Formula  Symmetry  Theory  Result
BaNi2Sn2  C2/m  r2SCAN+rVV10  cell volume V (10 atoms) 228.1 Å³
Ba2MoO4  I4/mmm  r2SCAN+U  cell volume V (28 atoms) 448.8 Å³
Cs3TcO4  I-42m  PBEsol  unit-cell volume (Z = 2) 375.5 Å³
Pd6Pt3Zn  P21/m  r2SCAN  unit-cell volume (20 atoms) 296.2 Å³
ZnCdTe2  P-4m2  PBE  unit cell volume 129.9 Å³; number of formula units Z 1
Tl2Te5  I4/m  PET-OMAD-S (machine-learned potential)  unit cell volume (Z = 2) 474.2 Å³
wolframite-type indium orthovanadate  P2/c  r2SCAN  unit cell volume (Z = 2) 131.8 Å³; volume per atom 10.98 Å³
RhPt2Zn4  I4/mmm  PBEsol  unit-cell volume 210.5 Å³; number of formula units Z 2
LaYRh6Al4  P6/mmm  PBE  unit cell volume 208.8 Å³; number of atoms in the cell 12; volume per atom 17.40 Å³
Sc4TiTe3  Pm-3m  MACE-MPA-0 (machine-learned potential)  conventional cell volume 199.1 Å³; number of atoms in the cell 8
Na4HClBr2  P2/m  PET-OMAD-S (machine-learned potential)  unit cell volume (Z = 1) 180.7 Å³
Ti2WC2Si  P3m1  r2SCAN  volume of the unit cell 143.3 Å³; number of atoms in the cell 12